Calculated properties

rhombohedral KLuS2(0001) with a hexagonal NbSi2(10-11) overlayer by r2SCAN+rVV10 (remark: this method failed a lab check: work of separation) => ideal work of separation 0.35 J m⁻²
Zr2CuZn6 (No. 191) by DFT-PBEsol => DOS near E_F (about ±0.2 eV) 0.430 states/eV per atom, Voigt–Reuss–Hill shear modulus 45.03 GPa, E_Hill 118.6 GPa, elastic stiffness constant C11 197.4 GPa, elastic stiffness constant C12 76.39 GPa, elastic stiffness constant C13 76.60 GPa
AgFeP2O7 (No. 14) by r2SCAN+U shifted to the HSE06 gap => photon energy hν at the 1 per micron onset of direct absorption 3.43 eV, calculated absorption onset relative to the band gap 0.01 eV, photon energy hν at the 10 per micron onset of direct absorption 3.49 eV, optical absorption coefficient for vertical transitions at a wavelength of 589 nm 0.00 per μm, limiting efficiency of a 0.5-micrometre-thick solar cell based on the direct absorption spectrum 1.6 %
HfTi3N4 (No. 65) by PBEsol with spin–orbit coupling => T_c using a Morel–Anderson pseudopotential μ* of 0.10 12 K, T_c using a Morel–Anderson pseudopotential μ* of 0.16 6.5 K
Na3ReBr8 (No. 21) by r2SCAN+rVV10 => density of states at the Fermi energy including spin-orbit interaction 0.37 per eV per atom
TiPdAg2 (No. 99) by DFT-r2SCAN => shortest Ti–Pd distance 2.69 Å, shortest Pd–Ag distance 2.88 Å, distance between nearest silver atoms 2.89 Å
YAg3 (Pm-3n) by DFT-r2SCAN => absorption cross section per unit volume of a small sphere in water from 400 to 700 nm 17 μm²/μm³, absorption cross section per unit volume of a small sphere in water from 700 to 1350 nm 2.5 μm²/μm³
Hf2ON2 (No. 1), Al at the Hf position, under growth conditions most conducive to the defect, on the 1a site at (0.53, 0.76, 0.72) by r2SCAN with HSE06 band edges (remark: further charges may be stable) => formation energy for E_F in the middle of the band gap 2.30 eV
LuCu2Si2 (No. 139) by DFT-r2SCAN => lightness in the CIE L*a*b* color space 75, CIELAB a* 6, yellowness (b*) 3, colour coordinate C* (CIELAB) 7
Lu2O2Te (No. 164) by DFT-HSE06 => calculated VBM–CBM gap 1.0 eV
PrErCu2O2S2 (No. 99) by DFT-r2SCAN => n-type DOS effective mass 0.38 m0, effective density of states in the conduction band at 300 K 5.9e+18 cm⁻³, gap to the next-higher conduction band 0.60 eV, m_h* 1.3 m0, valence-band density-of-states effective mass 2.8 m0, effective density of states at the valence band edge at 300 K 1.2e+20 cm⁻³
GdMn3V4O12 (No. 148) by r2SCAN+U => shortest V–O distance 1.96 Å, shortest Mn–O distance 1.97 Å, shortest Gd–O distance 2.59 Å
TlRh5S8 (No. 2), temperature: 600, bands: hse06, doping: 19 by Boltzmann transport at a constant relaxation time (r2SCAN's bands fitted to HSE06's, with spin-orbit coupling) => S (p = 10¹⁹ cm⁻³, T = 600 K, constant τ) 468 uV/K, m*_cond (10¹⁹ holes/cm³, 600 K) 1.21 m0, hole Fermi-surface complexity factor (carrier density 10¹⁹ cm⁻³, T = 600 K) 2.0, peak thermoelectric power factor (PF) for holes at 600 K with a constant relaxation time of 10 fs 20.4 μW/(cm K²), maximum p-type power factor along the best axis at 600 K (τ = 10 fs) 25.8 μW/(cm K²), p-type power factor anisotropy at 600 K (best-axis peak over worst-axis value at the same doping) 1.7
LaAcIn2Se4 (No. 10) by r2SCAN+rVV10 shifted to the HSE06 gap => calculated absorption onset relative to the band gap 0.80 eV, photon energy hν at the 10 per micron onset of direct absorption 3.00 eV, optical absorption coefficient for vertical transitions at a wavelength of 589 nm 0.37 per μm, limiting efficiency of a 0.5-micrometre-thick solar cell based on the direct absorption spectrum 11.2 %
Mg2Pt3Si5 (Cmc21) by DFT-r2SCAN => imaginary part of the dielectric constant due to interband transitions at 0.5 eV 59, imaginary part of the dielectric constant due to interband transitions at 0.75 eV 44, imaginary part of the dielectric constant due to interband transitions at 1 eV 34, imaginary part of the dielectric constant due to interband transitions at 1.25 eV 28, imaginary part of the dielectric constant due to interband transitions at 1.5 eV 23, imaginary part of the dielectric constant due to interband transitions at 2 eV 18
La3ZnIn2 (P-3m1) by DFT-r2SCAN => La 5d contribution to N(E_F) in states per eV per La atom 1.24, La 4f contribution to N(E_F) in states per eV per La atom 0.099, Zn 3d contribution to N(E_F) in states per eV per Zn atom 0.011, In 5s contribution to N(E_F) in states per eV per In atom 0.041, In 5p contribution to N(E_F) in states per eV per In atom 0.37
ZrRhAu2 (No. 139) by DFT-r2SCAN => absorption cross section per unit volume of a small sphere in water from 400 to 700 nm 6.1 μm²/μm³, absorption cross section per unit volume of a small sphere in water from 700 to 1350 nm 2.8 μm²/μm³
KNaSmTaO5 (No. 129) by GW (G0W0 from r2SCAN) (remark: 4f levels left out) => calculated E_g^dir 5.85 eV, QP weight at the VBM 0.77, Z_CBM 0.84, calculated band gap with SOC 5.85 eV, calculated minimum vertical band gap in the presence of SOC 5.85 eV
YbTa2B6 (P6/mmm) by DFT-r2SCAN => imaginary part of the dielectric constant due to interband transitions at 3 eV 18, imaginary part of the dielectric constant due to interband transitions at 5 eV 9.4
BaSrIn2Sn2 (No. 194) by DFT-r2SCAN => solar absorptance α_s (opaque) 47 %, VLT (10 nm film) 17 %, hyperbolic bandwidth 0.00 eV, average interband ε₂ between 800 and 2500 nm 14
Sr2MnHfO6 (I4/m), at 300 K by r2SCAN+U => κ_L along a 4.1 W/mK, lattice thermal conductivity along [010] 4.1 W/mK, κ_L,c 4.4 W/mK
Na2BaSi2O6 (P21) by DFT-HSE06 => calculated VBM–CBM gap 6.1 eV
Cs2RbPa2O7 (No. 139) by DFT-r2SCAN => DOS at the Fermi level 0.47 per eV per atom
Ba2ZnS3 (No. 62), p-type transport by HSE06 with spin–orbit coupling => Seebeck coefficient (1e+18 cm⁻³ doping, 300 K) 528 uV/K, Seebeck coefficient (1e+19 cm⁻³ doping, 300 K) 333 uV/K, Seebeck coefficient (1e+20 cm⁻³ doping, 300 K) 166 uV/K